| Crystal | Space group | Functional | Excess of the smallest direct bandgap over the fundamental bandgap at the DD-r2SCANH level [eV] |
|---|---|---|---|
| TlCaAsO$_4$·6H$_2$O | Pmn2$_1$ | DD-r2SCANH with spin-orbit coupling | 0.06 |
| BaZn2O3 | Immm | DD-r2SCANH with spin-orbit coupling | 0.56 |
| Ca4ZnSe5 | R3m | DD-r2SCANH with spin-orbit coupling | 0.00 |
| Al$_2$CS | I-42d | DD-r2SCANH | 0.00 |